First-principles data

According to r²SCAN+rVV10, ThGeSe (P21/m) has a volume of the conventional unit cell (Z = 2) of 145.0 Å³. According to DFT (PBEsol), intermetallic In2ScPd3 (P4/mmm) has a volume of the unit cell (6 atoms) of 103.4 Å³. According to DFT (r2SCAN), niobium zinc antimonide (Nb5ZnSb2) (I4/mcm) has a volume of the conventional unit cell (Z = 4) of 582.1 Å³. At the DFT (r2SCAN) level, KLi2Sb (P63/mmc) shows a cell volume V of 228.1 Å³ and a number of formula units Z of 2. At the DFT (PBEsol) level, indium gallium tungsten oxide (InGaWO6) (P-421m) shows a volume of the unit cell of 204.0 Å³, a number of atoms in the cell of 18 and a volume per atom of 11.33 Å³. At the PET-OMAD-S (machine-learned potential) level, B3Ta3N8 (P-6) shows a unit cell volume (14 atoms) of 154.4 Å³. At the r²SCAN0 level, CdI2-type MgI2 (P-3m1) shows a cell volume of 108.0 Å³, a number of atoms in the cell of 3 and a volume per atom of 36.01 Å³. According to Stillinger-Weber (force field), Cd2Zn4STe4Se (Cm) has a unit cell volume (24 atoms) of 662.9 Å³ and a volume per atom of 27.62 Å³. According to DFT (r2SCAN), yttrium nickel arsenide (YNiAs) (Cmcm) has a cell volume V (Z = 4) of 217.4 Å³. At the BEEF-vdW level, Zr2MgIn (I4/mmm) shows a cell volume V (8 atoms) of 177.0 Å³ and a volume per atom of 22.13 Å³. At the DFT (r2SCAN) level, lead tin telluride (PbSn4Te5) (I4/mmm) shows a unit cell volume of 658.1 Å³ and a number of atoms in the cell of 20. According to DFT (PBEsol), intermetallic CaLaPb (I4/mmm) has a unit cell volume of 393.0 Å³ and a number of atoms in the cell of 12. According to DFT (LDA), cerium oxide (CeO2) (P42/mnm) has a cell volume V of 90.87 Å³ and a number of formula units Z of 2. According to HISS, LaScNi2Sn2 (P-3m1) has a cell volume V of 124.5 Å³, a number of atoms in the cell of 6 and a volume per atom of 20.75 Å³. At the optPBE-vdW level, intermetallic Co3CuAl4 (P4/mmm) shows a unit cell volume (8 atoms) of 96.69 Å³. At the PET-OMat-S (machine-learned potential) level, strontium copper germanide (SrCu2Ge2) (I4/mmm) shows a unit cell volume (10 atoms) of 188.1 Å³. According to DFT (PBE), cesium calcium manganese arsenide (CsCaMn4As4) (P4/mmm) has a volume of the conventional unit cell of 221.2 Å³, a number of atoms in the cell of 10 and a volume per atom of 22.12 Å³. According to DFT (PBEsol), TiSO5 (Pnma) has a cell volume V (28 atoms) of 384.6 Å³ and a volume per atom of 13.74 Å³. According to DFT (r2SCAN), intermetallic TiAl3 (Fmmm) has a cell volume V (Z = 4) of 250.4 Å³. According to PET-OMAD-S (machine-learned potential), chalcopyrite SnZnAs2 has a cell volume V of 401.0 Å³, a number of formula units Z of 4 and a volume per atom of 25.06 Å³. At the PET-OMAD-S (machine-learned potential) level, Ag2Sr2TeSBr2 (Imma) shows a unit-cell volume of 813.0 Å³ and a number of formula units Z of 4. At the DFT (r2SCAN) level, intermetallic FeNi4Zn5 (P4/mmm) shows a volume of the conventional unit cell of 117.9 Å³ and a number of formula units Z of 1. At the HSE06+D3 level, SiBr4 (I-43m) (remark: doubtful: two programs disagree under rev-vdW-DF2) shows a cell volume V (10 atoms) of 434.5 Å³. According to hybrid DFT (HSE06), intermetallic AgPd5Al9 (R3) has a cell volume (hexagonal axes) of 727.7 Å³ and a number of formula units Z of 3. At the PET-OMAD-S+D3(BJ) (machine-learned potential) level, Mg2CdZnS4 (I-42m) shows a conventional cell volume of 344.3 Å³ and a number of formula units Z of 2. According to rev-vdW-DF2, WO3 (P21/m) has a unit cell volume (Z = 2) of 101.9 Å³ and a volume per atom of 12.74 Å³. According to Stillinger-Weber (force field), HgZn2SeTe2 (P3m1) has a volume of the conventional unit cell of 167.6 Å³, a number of formula units Z of 1 and a volume per atom of 27.94 Å³. According to DFT (r2SCAN), SnPt4Zr4GeSi2 (Pm) has a unit cell volume of 237.6 Å³, a number of formula units Z of 1 and a volume per atom of 19.80 Å³. At the MACE-MPA-0+D3(BJ) (machine-learned potential) level, chalcopyrite GaLiTe2 shows a unit-cell volume of 459.8 Å³, a number of formula units Z of 4 and a volume per atom of 28.74 Å³. According to PET-OMAD-S (machine-learned potential), intermetallic CaPb (P4/mmm) has a unit-cell volume (2 atoms) of 57.29 Å³ and a volume per atom of 28.65 Å³. According to Stillinger-Weber (force field), cadmium mercury selenide (Cd3HgSe4) (P-43m) has a cell volume of 222.4 Å³ and a number of formula units Z of 1. At the DFT (r2SCAN) level, intermetallic TbFe4Al8 (I4/mmm) shows a conventional cell volume of 380.1 Å³, a number of atoms in the cell of 26 and a volume per atom of 14.62 Å³.